ZrGe$_2$O$_6$ (No. 162), carriers: electrons by PBEsol, with HSE06's band energies → electron mobility from full matrix elements, along the best axis 37 cm²/(V s), electron mobility in the basal plane, where the crystal is tetragonal, trigonal or hexagonal 37 cm²/(V s), electron mobility along c, where the crystal is tetragonal, trigonal or hexagonal 32 cm²/(V s), weighted electron mobility, the mobility times the density-of-states mass to the power 3/2 260 cm²/(V s), momentum relaxation time of electrons 20 fs, size of the Seebeck coefficient with 10¹⁸ electrons per cm³, by that model 620 μV/K